DFT results

Formula & Space group & Case & Functional & Remark & Result \\
\hline
SrIrZn2 & R3m & -3% biaxial strain in the (0001) plane & SG4 & without LO-TO splitting & top zone-centre optical mode 271 cm^-1 \\
AuCu$_2$Mg$_2$Sc$_2$Zn & P$\bar{4}$m2, #115 & - & r²SCAN & - & Re ε$_r$ at 633 nm wavelength -6.0; imaginary part of the dielectric function at 633 nm 7.4 \\
Bi$_2$Pd$_8$Zn & C2/m, #12 & - & r²SCAN & - & Re ε$_r$ at 633 nm wavelength -6.6; imaginary part of the dielectric function at 633 nm 20 \\
Co3N & P6322 & -1.6% biaxial strain in the (10-10) plane & HSE & - & magnetic moment per atom 1.00 μ_B/atom \\
Mo$_2$O$_{11}$P$_2$ & Pnma, #62 & Ta$_{Mo}$ defect, site 4c at 0.25 0.25 0.48 & DD-RSH-CAM & - & (0/−) level relative to the valence band maximum 3.62 eV; (0/−) level's depth below the conduction band minimum 2.61 eV \\
CsNaS & P4/nmm, #129 & - & r²SCAN & - & bulk modulus B 23 GPa \\
Ba$_2$Cr$_3$O$_7$Y & Pmmm, #47 & - & r2SCAN+U & - & single-axis rms displacement u$_{rms}$ (Ba, 0 K) 0.034 Å; single-axis rms displacement u$_{rms}$ (Y, 0 K) 0.036 Å; single-axis rms displacement u$_{rms}$ (Cr, 0 K) 0.038 Å; single-axis rms displacement u$_{rms}$ (O, 0 K) 0.057 Å \\
Cu$_2$IrY$_2$ & C2/m, #12 & - & r²SCAN & - & Im ε$_{inter}$ at ħω = 0.5 eV 68; Im ε$_{inter}$ at ħω = 0.75 eV 48; Im ε$_{inter}$ at ħω = 1 eV 30; Im ε$_{inter}$ at ħω = 1.25 eV 25; Im ε$_{inter}$ at ħω = 1.5 eV 25; Im ε$_{inter}$ at ħω = 2 eV 18 \\
Ge$_7$Sn & P$\bar{4}$3m, #215 & - & r²SCAN & - & wavelength of the dip in R(λ) 490 nm; minimum reflectance of the dip 42 % \\
HO$_6$OsPb$_2$ & Cm, #8 & - & r²SCAN & - & abs(m$_{spin}$) on Os (SOC) 0.26 μ_B \\
hafnon (hafnium silicate) & - & - & r²SCAN & - & magnetic moment per atom 0.00 μ_B/atom \\
CdHgTe$_2$ & P3m1, #156 & (10$\bar{1}$0) face, HgTe termination above CdTe, from the bulk band edges & HSE & - & E$_{vac}$ − E$_{VBM}$ 5.52 eV \\
scandium(III) selenide & C2/m, #12 & F$_{Se}$ defect, site 4i at 0.26 0 0.75, in the growth that favours it most & r2SCAN with HSE06 band edges & - & defect formation energy of the +1 charge state for E$_F$ at the valence band edge -0.35 eV; defect formation energy of the 0 charge state for E$_F$ at the valence band edge 1.04 eV \\
sodium iron double tungstate & P2/c, #13 & (010) face & r2SCAN+U & - & adsorption energy of atomic hydrogen on a surface anion -0.63 eV \\
C$_2$H$_{10}$N$_2$O$_8$P$_2$Zn$_2$ & C2/c, #15 & - & r2SCAN+rVV10 & - & elastic tensor component C$_{11}$ 88.1 GPa; elastic tensor component C$_{12}$ 27.8 GPa; elastic tensor component C$_{13}$ 31.8 GPa; elastic tensor component C$_{22}$ 43.0 GPa; elastic tensor component C$_{23}$ 23.2 GPa; elastic tensor component C$_{33}$ 60.7 GPa \\
O$_4$TiV & - & (110)-oriented slab, about 14 Å thick ({112} on the underlying tetragonal axes), with S for the outermost O & GGA-PBEsol & - & maximum atom-resolved spin moment 0.964 μ_B \\
C$_2$CdO$_6$Rb$_2$ & R$\bar{3}$m, #166 & - & r²SCAN & - & energy above hull (E$_{hull}$) 9 meV/atom; atomization energy per atom 4.87 eV atom⁻¹; crystal density 4.26 g/cc \\
Sr4ZrO6 & R-3c & - & HSE & - & calculated energy band gap 5.17 eV \\
AmBO$_3$ & Pnma, #62 & - & r²SCAN & - & energy above hull (E$_{hull}$) 22 meV/atom; atomization energy per atom 6.42 eV atom⁻¹; crystal density 8.63 g/cc; formation energy with SOC -3.033 eV atom⁻¹ \\
Al$_2$GdHgMg$_3$Y$_2$ & Amm2, #38 & - & r²SCAN & - & Fermi-level density of states 0.44 per eV per atom \\
As$_4$Ba$_3$Si$_2$ & C2/c, #15 & Vac$_{As}$ defect, site 8f at 0.24 0.43 0.25, in the growth that favours it most & r2SCAN+rVV10 with HSE06 band edges & further charges may be stable & defect formation energy of the +3 charge state for E$_F$ at the valence band edge 0.65 eV; defect formation energy of the +2 charge state for E$_F$ at the valence band edge 0.85 eV; defect formation energy of the +1 charge state for E$_F$ at the valence band edge 1.01 eV; defect formation energy of the 0 charge state for E$_F$ at the valence band edge 2.32 eV \\
Sc8As3PSe4 & R-3m & - & r²SCAN & - & Sc 3d orbital occupancy per atom 1.9; occupied Sc 3d band centre relative to E$_F$ -3.27 eV; As 4s orbital occupancy per atom 1.6; occupied As 4s band centre relative to E$_F$ -11.68 eV; As 4p orbital occupancy per atom 4.1; occupied As 4p band centre relative to E$_F$ -3.50 eV \\
As$_4$Ni$_3$PdTiZr$_2$ & Pm, #6 & - & r²SCAN & - & average net Bader charge per Zr atom 1.65 e; average net Bader charge per Ti atom 1.41 e; average net Bader charge per Ni atom -0.15 e; average net Bader charge per Pd atom -0.61 e; average net Bader charge per As atom -0.91 e \\
Cu2HgSnS4 & Pmn21 & - & r2SCAN + spin-orbit coupling & The undoped crystal's own electrons and holes change the coefficient by 10 μV/K or more up to 10¹⁹ per cm³ at 300 K, up to 10²⁰ at 600 K and up to 10²⁰ at 900 K, and the second set's often at heavier doping and lower temperature too. Those values, of which some even have their sign reversed, hang on the gap, and on giving electrons and holes the same relaxation time. r2SCAN usually makes a gap too narrow. HSE06 gives these bands a gap of 0.74 eV & σ$_c$/τ (undoped, 300 K) 0.47 ×10¹⁸ per Ω m s; σ$_c$/τ (undoped, 600 K) 1.7 ×10¹⁸ per Ω m s; σ$_c$/τ (undoped, 900 K) 3.4 ×10¹⁸ per Ω m s \\